Crystal  Symmetry  System  Method  Result  experiment
N1 O2  P-1  P = 2 GPa  optPBE-vdW  lowest q = 0 optical phonon frequency ν_opt (minus sign if imaginary) 94.97 1/cm  -
Nb2 Sb3 Ta1  Imm2  P = 6 GPa  DFT (r2SCAN)  lowest q = 0 optical phonon frequency ν_opt (minus sign if imaginary) 44.13 1/cm  -
In2 S2 Se2 Zn1  P1  P = 2 GPa  hybrid DFT (HSE06)  lowest q = 0 optical phonon frequency ν_opt (minus sign if imaginary) 74.70 1/cm  -
S1 Zn1  Pmmn  -  DFT-PBEsol  lowest q = 0 optical phonon frequency ν_opt (minus sign if imaginary) 53.06 1/cm; isotropic average of the lattice thermal conductivity tensor at 300 K 8.147 W m-1 K-1; Tr(κ_L)/3 at 300 K with zero isotopic mass variance 8.338 W m-1 K-1  S1 Zn1 (phase not stated): thermal conductivity = 0.27 W/(cm K) (300 K, pulse method)
InAl7N5AsP2  Pm  +1% uniaxial strain along [010]  DFT-PBEsol  lowest q = 0 optical phonon frequency ν_opt (minus sign if imaginary) 68.56 1/cm  -
omega-phase Ti  -  -  PET-MAD-S 1.6 (machine-learned potential)  lowest q = 0 optical phonon frequency ν_opt (minus sign if imaginary) 145.6 1/cm  -
Cl1 Cs1 F2  R-3m  -  DFT-PBEsol  lowest q = 0 optical phonon frequency ν_opt (minus sign if imaginary) 48.41 1/cm; average electronic part of the relative permittivity 2.105; n_∞ (orientational average) 1.451; refractive index difference n_e − n_o 0.201  -
O  P4_2/mnm  P = 3 GPa  DFT (LDA)  lowest q = 0 optical phonon frequency ν_opt (minus sign if imaginary) 79.03 1/cm  -
Cd3ZnS3Te  P3m1  -  optB88-vdW  lowest q = 0 optical phonon frequency ν_opt (minus sign if imaginary) 25.50 1/cm  -
Al1 Au1 Nb1  P-6m2  -  DFT-PBEsol  lowest q = 0 optical phonon frequency ν_opt (minus sign if imaginary) 91.89 1/cm; ρ_ab (phonon-limited, 300 K) 43.47 micro-ohm cm; phonon-induced electrical resistivity in the c direction at 300 K 71.36 micro-ohm cm; dimensionless electron–phonon coupling λ_el-ph 0.434; electron mean free path (EMFP) at 300 K 3.473 nm  -
Mg4 N6 Nb1 Ta1  Cm  under biaxial strain of +0.8% in the (100) plane  DFT-PBEsol  lowest q = 0 optical phonon frequency ν_opt (minus sign if imaginary) 150.8 1/cm; average electronic part of the relative permittivity 5.526; n_∞ (orientational average) 2.351  -
Ca4 Ga3 Li1 N6  Im-3m  -  SevenNet-0 (machine-learned potential)  lowest q = 0 optical phonon frequency ν_opt (minus sign if imaginary) -120.0 1/cm  -